DFT results

We ran r²SCAN on intermetallic Au3Ga2Bi2 (#12) and found that its Re(ε) at 633 nm is -11 and its imaginary part of the relative permittivity at 633 nm is 24.
We ran r2SCAN with HSE06 band edges on a Mg-for-Li substitution in LiCuCO3 (#14) and found that its zero-phonon energy for hole capture at a centre of charge -1 is 2.18 eV.
We ran r2SCAN+rVV10 on Ba5As2O2 (#69) and found that its V_zz at the As nucleus is -4.49 ×10²¹ V/m², its EFG asymmetry (As) is 0.05, its magnitude of e²qQ/h at the As site is 33.8 MHz and its highest As NQR frequency is 16.9 MHz.
When TlInSiS4 (Pnma) is calculated with HSE06, the calculated E_gap is 3.5 eV.
We ran r²SCAN on Na4Ga3Si3O12Cl sodalite and found that its energy above the convex hull is 0.0 meV/atom, its atomisation energy per atom is 5.20 eV atom⁻¹ and its density is 2.85 g/cm^3.
We ran r2SCAN and r2SCAN+rVV10 on ordered SrTe0.75S0.25 (#13) and found that its static dielectric constant is 11.
When lithium chloride (LiCl3) (#11) is calculated with r2SCAN+rVV10, the energy above the convex hull is 57 meV/atom, the atomisation energy per atom is 2.50 eV atom⁻¹ and the density is 2.12 g/cm^3.
We ran r²SCAN on Ca3Pt9SiB2 (#164) and found that its V/N is 17 Å³ per atom.